* Ba3Mg4Ir4 (I-43m): r2SCAN volume of the unit cell 547.8 Å³, number of formula units Z 2
* C$_3$In$_2$N$_6$ (R-3c, rhombohedral): r2SCAN volume of the unit cell (hexagonal axes) 929.9 Å³, number of formula units Z 6
* HfIn$_2$Y (P4/mmm, tetragonal): r2SCAN volume of the unit cell 95.67 Å³, number of atoms in the cell 4
* KLiMnCl6 (P312): r2SCAN volume of the unit cell (9 atoms) 235.9 Å³, volume per atom 26.21 Å³
* CoNi$_2$Se$_4$ (C2/m, monoclinic): MACE-MPA-0 (machine-learned potential) volume of the unit cell (Z = 2) 232.8 Å³, volume per atom 16.63 Å³
* Al$_3$Ca$_4$Cu (Pmm2, orthorhombic): r2SCAN volume of the unit cell 216.6 Å³, number of atoms in the cell 8
* B$_5$Pd$_2$Pt$_{12}$ (C2/m, monoclinic): r2SCAN volume of the unit cell (38 atoms) 521.7 Å³
* As$_2$GeKNa (C2, monoclinic): PBE volume of the unit cell 585.3 Å³, number of formula units Z 4
* Hf$_2$Pt$_3$Rh (P4mm, tetragonal): MACE-MPA-0 (machine-learned potential) volume of the unit cell 104.0 Å³, number of formula units Z 1
* Gd$_2$NiSb$_2$ (P6$_3$mc, hexagonal): r2SCAN volume of the unit cell 247.9 Å³, number of formula units Z 2
* B$_2$In$_2$P$_3$Sb (Cmm2, orthorhombic): PBEsol volume of the unit cell 306.9 Å³, number of formula units Z 2
* BiBr$_3$ (P6$_3$/m, hexagonal): r2SCAN+D4 volume of the unit cell 274.0 Å³, number of atoms in the cell 8
* CaHMgP (P4/nmm, tetragonal): PET-OMAD-S (machine-learned potential) volume of the unit cell 134.1 Å³, number of atoms in the cell 8
* Ti3C2Si (P63/mmc): PET-MAD-S 1.6 (machine-learned potential) volume of the unit cell 145.0 Å³, number of formula units Z 2
* Ni$_3$O$_4$Pb (P4/nmm, tetragonal): r2SCAN+U volume of the unit cell 209.3 Å³, number of atoms in the cell 16, volume per atom 13.08 Å³
* N$_4$Zr$_3$ (I-43d, cubic): PET-OMat-S (machine-learned potential) volume of the unit cell 447.6 Å³, number of formula units Z 4